Computed values

When C₆H₁₀Cu₄I₄N₈S₂ [P1̄] is calculated with r2SCAN+rVV10, the cell volume (34 atoms) is 487.9 Å³.
When Al₂InTi₃ [P4/mmm] is calculated with PET-OMat-S (machine-learned potential), the cell volume is 103.3 Å³ and the number of atoms in the cell is 6.
We ran DFT-PBEsol on In₃S₄ [Cmmm] and found that its cell volume is 312.0 Å³ and its number of formula units Z is 2.
We ran r2SCAN+rVV10 on BaKPSe₄ [Pnma] and found that its cell volume is 865.2 Å³, its number of atoms in the cell is 28 and its volume per atom is 30.90 Å³.
When Pt3ZrO [Pm-3m] is calculated with MACE-MPA-0 (machine-learned potential), the cell volume is 79.89 Å³, the number of atoms in the cell is 5 and the volume per atom is 15.98 Å³.
When Cu₂HfO₃ [P4/nmm] is calculated with DFT-r2SCAN, the cell volume is 159.4 Å³ and the number of atoms in the cell is 12.
We ran DFT-r2SCAN on AuSb [P63/mmc] and found that its cell volume (4 atoms) is 94.84 Å³.
When Au₃In [P4/mmm] is calculated with vdW-DF-cx, the cell volume (4 atoms) is 74.05 Å³.
We ran r2SCAN+U on Rb3Ag2PuCl9 [C2/m] and found that its cell volume (30 atoms) is 892.2 Å³.
We ran DFT-PBEsol on O₂SZn₃ [Pm] and found that its cell volume is 167.4 Å³ and its number of atoms in the cell is 12.
We ran DFT-PBEsol on CMgZr₃ [Pm3̄m] and found that its cell volume (5 atoms) is 94.64 Å³ and its volume per atom is 18.93 Å³.
We ran PET-OMat-S (machine-learned potential) on B2 AuLi and found that its cell volume is 30.50 Å³, its number of formula units Z is 1 and its volume per atom is 15.25 Å³.
When SiGe3O8 [P3] is calculated with MACE-MPA-0 (machine-learned potential), the cell volume is 213.3 Å³ and the number of formula units Z is 1.
When CaF₈Mg₃ [Pm3̄m] is calculated with PET-MAD-S 1.6 (machine-learned potential), the cell volume is 129.7 Å³ and the number of atoms in the cell is 12.
We ran DFT-PBE on hexagonal CaH₂ and found that its cell volume is 67.17 Å³ and its number of formula units Z is 2.
We ran rev-vdW-DF2 on Cl₆S [R3m] and found that its cell volume (hexagonal axes) is 713.4 Å³ and its number of formula units Z is 3.